Simulation summary

I-42d MgSiAs2(001) on F-43m CuBr(100), fit 2 by HSE06 hybrid DFT (remark: not checked against measurements) -> Ev(MgSiAs2) - Ev(CuBr) -0.58 eV, Ec(MgSiAs2) - Ec(CuBr) -1.01 eV
Fd-3m Si(110) on F-43m GaN(110) by r2SCAN+rVV10 with HSE06 band edges -> Ev(Si) - Ev(GaN) 1.83 eV, Ec(Si) - Ec(GaN) -0.0591 eV [observed: the interface of GaN with Si: valence band offset 1.8 eV (in size), conduction band offset 0.5 eV (in size)]
Fe2O3(01-12)/hexagonal MoS2(0001) by r2SCAN+rVV10 with HSE06 band edges -> Ev(Fe2O3) - Ev(MoS2) -0.992 eV, Ec(Fe2O3) - Ec(MoS2) 1.01 eV
hexagonal CdS(11-20)/PtS(101) by r2SCAN+rVV10 with HSE06 band edges -> Ev(CdS) - Ev(PtS) -0.625 eV, Ec(CdS) - Ec(PtS) 0.000141 eV
TlAgTe(001)/BAs(110) by r2SCAN+rVV10 with HSE06 band edges -> Ev(TlAgTe) - Ev(BAs) -0.05 eV, Ec(TlAgTe) - Ec(BAs) -0.93 eV
RuTe2(100)/Si(110), lattice match 2 by r2SCAN+rVV10 with HSE06 band edges -> Ev(RuTe2) - Ev(Si) -0.752 eV, Ec(RuTe2) - Ec(Si) -1.17 eV
CaCrO4(100)/Cs2PbCl6(111) by r2SCAN+rVV10 with HSE06 band edges -> Ev(CaCrO4) - Ev(Cs2PbCl6) 0.127 eV, Ec(CaCrO4) - Ec(Cs2PbCl6) 1.26 eV
MgGeP2(001)/AlAs(100), lattice match 2 by HSE06 hybrid DFT (remark: not checked against measurements) -> Ev(MgGeP2) - Ev(AlAs) -0.15 eV, Ec(MgGeP2) - Ec(AlAs) -0.04 eV